First-principles data

Compound, Space group, Functional, Remark, Result
Cs2HgSnS4, "Fddd, orthorhombic", PBE, -, mass density 4.00 g/cc; E_hull (compound itself excluded from the hull) 17 meV per atom; cohesive energy of the solid 2.88 eV/atom
WOClF, "Immm, orthorhombic", r²SCAN+rVV10, -, net magnetic moment μ 0.0 μB/atom
Sm2FeMoO6, "P21/c, monoclinic", HSE06, 4f levels left out, "calculated smallest direct band-gap energy Eg,dir 1.36 eV"
Rb2Pb2TeSe2, "C2/c, monoclinic", HSE06, -, calculated E_gap 1.7 eV